Calculations on epsilon-Lu2S3 with DFT-r2SCAN yield a unit cell volume (hexagonal axes) of 710.4 Å³ and a number of atoms in the cell of 30.

With r2SCAN+U, we obtain for Cr2(OH)3Cl3 in Cm a unit cell volume (Z = 2) of 311.1 Å³.

With PET-OMAD-S (machine-learned potential), we obtain for ZrGaAl2 in I4/mmm a unit cell volume (8 atoms) of 137.7 Å³.

With DFT (LDA), we obtain for ScZrGa4 in F-43m a unit cell volume (24 atoms) of 393.5 Å³.